First-principles data

1. Ca2SnS [R-3m]: r2SCAN+rVV10 plasma frequency 4.26 eV, root-mean-square Fermi velocity 10.4 ×10⁵ m/s, λ × ρ_0 28.3 ×10⁻¹⁶ Ω m², ω_p,min 0.30 eV, plasma frequency along the direction where it is highest 5.22 eV, ρ × λ (best axis) 18.9 ×10⁻¹⁶ Ω m²
2. SrNi3In2 [P6/mmm]: r2SCAN plasma frequency 4.24 eV, root-mean-square Fermi velocity 6.37 ×10⁵ m/s, λ × ρ_0 18.9 ×10⁻¹⁶ Ω m², ω_p,min 2.31 eV, plasma frequency along the direction where it is highest 6.58 eV, ρ × λ (best axis) 8.55 ×10⁻¹⁶ Ω m²
3. Ca2ZnIn3 [Cm]: r2SCAN plasma frequency 3.67 eV, root-mean-square Fermi velocity 6.24 ×10⁵ m/s, λ × ρ_0 24.2 ×10⁻¹⁶ Ω m², ω_p,min 3.46 eV, plasma frequency along the direction where it is highest 3.92 eV, ρ × λ (best axis) 22.7 ×10⁻¹⁶ Ω m²
4. Hf2CoIr2CuGa2 [P-4m2]: r2SCAN plasma frequency 3.93 eV, root-mean-square Fermi velocity 4.71 ×10⁵ m/s, λ × ρ_0 15.3 ×10⁻¹⁶ Ω m², ω_p,min 3.92 eV, plasma frequency along the direction where it is highest 3.93 eV, ρ × λ (best axis) 15.3 ×10⁻¹⁶ Ω m²
5. Mg4RhAu3 [P4/mmm]: r2SCAN plasma frequency 6.53 eV, root-mean-square Fermi velocity 9.91 ×10⁵ m/s, λ × ρ_0 12.1 ×10⁻¹⁶ Ω m², ω_p,min 6.26 eV, plasma frequency along the direction where it is highest 6.66 eV, ρ × λ (best axis) 11.6 ×10⁻¹⁶ Ω m²
6. Rh4PdIn5 [P4/mmm]: r2SCAN plasma frequency 4.67 eV, root-mean-square Fermi velocity 6.27 ×10⁵ m/s, λ × ρ_0 15.9 ×10⁻¹⁶ Ω m², ω_p,min 4.51 eV, plasma frequency along the direction where it is highest 4.97 eV, ρ × λ (best axis) 14.7 ×10⁻¹⁶ Ω m²
7. HfNi2Cu [I4/mmm]: r2SCAN plasma frequency 4.62 eV, root-mean-square Fermi velocity 5.25 ×10⁵ m/s, λ × ρ_0 12.9 ×10⁻¹⁶ Ω m², ω_p,min 4.43 eV, plasma frequency along the direction where it is highest 4.98 eV, ρ × λ (best axis) 10.9 ×10⁻¹⁶ Ω m²
8. MgAu2Ga [P6_3/mmc]: r2SCAN plasma frequency 6.44 eV, root-mean-square Fermi velocity 11.7 ×10⁵ m/s, λ × ρ_0 14.3 ×10⁻¹⁶ Ω m², ω_p,min 4.25 eV, plasma frequency along the direction where it is highest 7.30 eV, ρ × λ (best axis) 11.5 ×10⁻¹⁶ Ω m²
9. La2Ag5Al5 [Pmmm]: r2SCAN plasma frequency 4.41 eV, root-mean-square Fermi velocity 6.81 ×10⁵ m/s, λ × ρ_0 18.0 ×10⁻¹⁶ Ω m², ω_p,min 4.05 eV, plasma frequency along the direction where it is highest 4.59 eV, ρ × λ (best axis) 16.3 ×10⁻¹⁶ Ω m²
10. shandite-type Rh3Pb2S2: r2SCAN plasma frequency 2.74 eV, root-mean-square Fermi velocity 3.34 ×10⁵ m/s, λ × ρ_0 23.0 ×10⁻¹⁶ Ω m², ω_p,min 2.59 eV, plasma frequency along the direction where it is highest 2.81 eV, ρ × λ (best axis) 21.5 ×10⁻¹⁶ Ω m²
11. CaPtAs [P-6m2]: r2SCAN plasma frequency 4.98 eV, root-mean-square Fermi velocity 6.16 ×10⁵ m/s, λ × ρ_0 15.1 ×10⁻¹⁶ Ω m², ω_p,min 1.13 eV, plasma frequency along the direction where it is highest 6.05 eV, ρ × λ (best axis) 10.5 ×10⁻¹⁶ Ω m²
12. Ti2W [P-3m1]: r2SCAN plasma frequency 4.52 eV, root-mean-square Fermi velocity 3.57 ×10⁵ m/s, λ × ρ_0 9.65 ×10⁻¹⁶ Ω m², ω_p,min 4.06 eV, plasma frequency along the direction where it is highest 5.32 eV, ρ × λ (best axis) 7.98 ×10⁻¹⁶ Ω m²
13. YScMn2Ge2C [Cm]: r2SCAN plasma frequency 2.02 eV, root-mean-square Fermi velocity 2.57 ×10⁵ m/s, λ × ρ_0 32.9 ×10⁻¹⁶ Ω m², ω_p,min 1.01 eV, plasma frequency along the direction where it is highest 2.78 eV, ρ × λ (best axis) 18.7 ×10⁻¹⁶ Ω m²
14. RhCuSn4 [I4_1/amd]: r2SCAN plasma frequency 5.02 eV, root-mean-square Fermi velocity 7.74 ×10⁵ m/s, λ × ρ_0 16.1 ×10⁻¹⁶ Ω m², ω_p,min 4.99 eV, plasma frequency along the direction where it is highest 5.07 eV, ρ × λ (best axis) 15.8 ×10⁻¹⁶ Ω m²
15. BiNi4O8 [R-3]: r2SCAN+U plasma frequency 0.65 eV, root-mean-square Fermi velocity 1.72 ×10⁵ m/s, λ × ρ_0 283 ×10⁻¹⁶ Ω m², ω_p,min 0.64 eV, plasma frequency along the direction where it is highest 0.65 eV, ρ × λ (best axis) 276 ×10⁻¹⁶ Ω m²
16. Zr2Pt9Ga [P4/mmm]: r2SCAN plasma frequency 2.68 eV, root-mean-square Fermi velocity 3.63 ×10⁵ m/s, λ × ρ_0 27.6 ×10⁻¹⁶ Ω m², ω_p,min 2.39 eV, plasma frequency along the direction where it is highest 2.82 eV, ρ × λ (best axis) 25.1 ×10⁻¹⁶ Ω m²